Formula	Space group	Method	Onset of direct absorption at 1 per μm [eV]	Calculated onset above band gap [eV]	Onset of direct absorption at 10 per μm [eV]	Direct absorption at 589 nm [per μm]	Efficiency of an ideal solar cell 0.5 μm thick by direct absorption [%]
CH$_8$BLiN$_2$O	C2/c	r²SCAN+rVV10 shifted to the HSE06 gap	7.28	0.15	7.47	0.00	0.0
CsAgThSe3	Cmcm	r²SCAN+rVV10 shifted to the HSE06 gap	3.07	0.29	3.59	0.00	4.1
PtTl$_2$Te$_3$O$_{12}$	R$\bar{3}$m	r²SCAN shifted to the HSE06 gap	3.40	0.36	3.73	0.00	1.9
Zn5Co19O32	R3m	r²SCAN+U shifted to the HSE06 gap	3.54	0.06	3.73	0.00	1.1
CoAs$_2$Te$_2$O$_{10}$	P$\bar{1}$	r²SCAN+U shifted to the HSE06 gap	3.65	0.14	4.18	0.00	0.7
Sr6N3HCl2	P-3m1	r²SCAN shifted to the HSE06 gap	2.93	0.03	3.45	0.00	5.5
Bi$_3$NaO$_4$Cl$_2$	Amm2	r²SCAN shifted to the HSE06 gap	3.91	0.38	4.62	0.00	0.1